Simulation summary

Rh₂CoAl₃ (P3̄m1, #164) was studied in DFT (PBEsol), where its volume of the conventional unit cell (Z = 1) equals 75.42 Å³. SrSc₂ZrO₆ (R32, #155) was studied in MACE-MPA-0 (machine-learned potential), where its volume of the conventional unit cell (hexagonal axes) equals 389.1 Å³ and its number of atoms in the cell equals 30. LuHf₂Ta₄N₈ (P2/m, #10) was studied in r2SCAN meta-GGA, where its volume of the conventional unit cell (15 atoms) equals 174.6 Å³. AgCrSeTe (R3m, #160) was studied in DFT (PBEsol), where its volume of the conventional unit cell (hexagonal axes, Z = 3) equals 268.5 Å³.